Simulation summary

Task: estimate the HSE06 + spin-orbit coupling result for holes in Ca6Te5Se (#12).
Answer: Seebeck coefficient at 900 K (doping 1e+18 per cm³) 598 μV/K, Seebeck coefficient at 900 K (doping 1e+19 per cm³) 401 μV/K, Seebeck coefficient at 900 K (doping 1e+20 per cm³) 212 μV/K and Seebeck coefficient at 900 K (doping 1e+21 per cm³) 69 μV/K

Task: estimate the r2SCAN result for Sc2PdO (#12).
Answer: electrons per atom (filled shells, Sc 3d) 1.6, band centre from the Fermi level (filled shells, Sc 3d) -2.87 eV, electrons per atom (filled shells, Pd 4d) 9.3, band centre from the Fermi level (filled shells, Pd 4d) -3.50 eV, electrons per atom (filled shells, O 2p) 4.9 and band centre from the Fermi level (filled shells, O 2p) -5.94 eV

Q: What does r2SCAN give for CaGeF6 (#225)?
A: The bulk modulus is 66 GPa.

Task: estimate the HSE06 + spin-orbit coupling result for LaY2N3 (#12).
Answer: undoped Seebeck coefficient (best conducting, 600 K) -252 μV/K, undoped Seebeck coefficient (best conducting, 900 K) -191 μV/K, undoped Seebeck coefficient (second, 600 K) -425 μV/K, undoped Seebeck coefficient (second, 900 K) -291 μV/K, undoped Seebeck coefficient (third, 600 K) -433 μV/K and undoped Seebeck coefficient (third, 900 K) -310 μV/K

Q: What does HSE06 give for TlOsO4 (I41/a)?
A: The sizes of the largest moments within atomic spheres (Os) is 0.31 μB.

Task: estimate the r²SCAN+rVV10 result for RbPuVS4 (#11).
Answer: electron mass (at 6° from the normal to the bc plane) 3.6 m_e, electron mass (along b) 3.9 m_e and electron mass (at 6° from c) 16 m_e

Q: What does r2SCAN give for LaAgCd (#187)?
A: The interband ε2 (3 eV) is 7.8 and the interband ε2 (5 eV) is 4.8.

Task: estimate the MS0 result for KC2S2 (#139).
Answer: volume 25.2 Å³ per atom